We ran r2SCAN with HSE06 band edges on the point defect I_Se in RuPSe (P21/c, monoclinic) and found that its zero-phonon line energy E_ZPL for capture of a hole by the defect with charge 0 is 0.60 eV, its lattice relaxation energy for hole capture by the 0 charge state is 0.20 eV, its mean phonon energy E_ph for capture of a hole by the 0 charge state is 30 meV, its lower-bound Huang-Rhys factor for capture of a hole by the defect with charge 0 is 6.5, its classical barrier for nonradiative hole capture in charge state 0 is 0.21 eV and its emission peak energy for radiative hole capture in charge state 0 is 0.41 eV.
We ran hybrid DFT (HSE06) on radium chromium sulfide (RaCrS2) (P4/nmm, tetragonal) (ferromagnetic (110) planes stacked antiferromagnetically) and found that its calculated E_gap is 1.70 eV.
When γ-iron oxyhydroxide (Cmc21, orthorhombic) (temp. 300 K) is calculated with r2SCAN+U+rVV10, the κ-weighted median phonon group velocity for transport along the most conductive direction is 3.7 km s⁻¹ and the τ_median of heat carriers along the axis of largest κ is 14 ps.
When rubidium lithium uranium sulfide (Rb3LiU3S8) (R-3m, rhombohedral) is calculated with r2SCAN+rVV10, the nearest-neighbour U–S distance is 2.69 Å, the nearest-neighbour Li–S distance is 2.80 Å and the nearest-neighbour Rb–S distance is 3.28 Å.